First-principles data

1. SrAg₂GeSe₂S₂ (C2): r2SCAN electron Fröhlich parameter αe 1.11, binding energy of the electron polaron 21 meV, electron effective mass including polaronic renormalisation 0.29 mₑ, valence-band Fröhlich constant 1.42, Eb (hole polaron) 27 meV, m_pol (holes) 0.52 mₑ
2. potassium hexachlorostannate (K₂SnCl₆) (P2₁/c): r2SCAN+rVV10 and r2SCAN electron Fröhlich parameter αe 3.61, binding energy of the electron polaron 89 meV, electron effective mass including polaronic renormalisation 1.5 mₑ, average longitudinal optical (LO) phonon energy 23 meV
3. Y₃BiO₃ (C2/m): r2SCAN electron Fröhlich parameter αe 1.78, binding energy of the electron polaron 79 meV, valence-band Fröhlich constant 1.24, Eb (hole polaron) 56 meV, average longitudinal optical (LO) phonon energy 43 meV
4. TlLuS₂ (R3̄m): r2SCAN electron Fröhlich parameter αe 2.29, binding energy of the electron polaron 64 meV, electron effective mass including polaronic renormalisation 1.3 mₑ, valence-band Fröhlich constant 1.56, Eb (hole polaron) 43 meV, m_pol (holes) 0.49 mₑ
5. 3R-MoSeS (R3m): r2SCAN+rVV10 and r2SCAN electron Fröhlich parameter αe 0.024, binding energy of the electron polaron 0.81 meV, electron effective mass including polaronic renormalisation 0.64 mₑ, valence-band Fröhlich constant 0.027, Eb (hole polaron) 0.93 meV, m_pol (holes) 0.83 mₑ
6. CBTS (BaCu₂SnS₄) (C2): r2SCAN electron Fröhlich parameter αe 0.854, binding energy of the electron polaron 21 meV, electron effective mass including polaronic renormalisation 0.38 mₑ, average longitudinal optical (LO) phonon energy 24 meV
7. InGaN₂ (I4̄2d): r2SCAN electron Fröhlich parameter αe 0.241, binding energy of the electron polaron 19 meV, electron effective mass including polaronic renormalisation 0.096 mₑ, valence-band Fröhlich constant 0.850, Eb (hole polaron) 68 meV
8. thulium formate (Tm(HCO₂)₃) (R3m): r2SCAN electron Fröhlich parameter αe 4.01, binding energy of the electron polaron 210 meV, electron effective mass including polaronic renormalisation 3.3 mₑ, valence-band Fröhlich constant 6.68, average longitudinal optical (LO) phonon energy 50 meV
9. Ruddlesden–Popper Li₂SrTa₂O₇ (Cmcm): r2SCAN electron Fröhlich parameter αe 2.37, binding energy of the electron polaron 188 meV, average longitudinal optical (LO) phonon energy 77 meV
10. NaNO (P2₁/c): r2SCAN electron Fröhlich parameter αe 13.8, valence-band Fröhlich constant 11.8, average longitudinal optical (LO) phonon energy 41 meV
11. aluminum monoselenide (AlSe) (P6₃/mmc): r2SCAN+rVV10 and r2SCAN electron Fröhlich parameter αe 0.479, binding energy of the electron polaron 20 meV, electron effective mass including polaronic renormalisation 0.53 mₑ, valence-band Fröhlich constant 0.701, Eb (hole polaron) 30 meV, m_pol (holes) 0.69 mₑ
12. FeGeS (P2₁/c): r2SCAN electron Fröhlich parameter αe 0.400, binding energy of the electron polaron 16 meV, electron effective mass including polaronic renormalisation 1.6 mₑ, valence-band Fröhlich constant 0.582, Eb (hole polaron) 24 meV, m_pol (holes) 3.1 mₑ
13. zinc oxide (ZnO) (P6₃mc): r2SCAN electron Fröhlich parameter αe 0.704, binding energy of the electron polaron 49 meV, electron effective mass including polaronic renormalisation 0.22 mₑ, valence-band Fröhlich constant 2.14, Eb (hole polaron) 153 meV, average longitudinal optical (LO) phonon energy 69 meV
14. Bi₄O₃(BO₃)₂ (P2₁/c): r2SCAN electron Fröhlich parameter αe 3.16, binding energy of the electron polaron 152 meV, electron effective mass including polaronic renormalisation 1.9 mₑ, valence-band Fröhlich constant 6.15, average longitudinal optical (LO) phonon energy 46 meV
15. Sr₃Si₂P₄ (C2/c): r2SCAN+rVV10 and r2SCAN electron Fröhlich parameter αe 0.907, binding energy of the electron polaron 28 meV, electron effective mass including polaronic renormalisation 0.49 mₑ, valence-band Fröhlich constant 1.57, Eb (hole polaron) 50 meV, m_pol (holes) 1.9 mₑ
16. CsLiCl₂ (C2/c): r2SCAN+rVV10 and r2SCAN electron Fröhlich parameter αe 3.86, binding energy of the electron polaron 89 meV, electron effective mass including polaronic renormalisation 1.1 mₑ, average longitudinal optical (LO) phonon energy 22 meV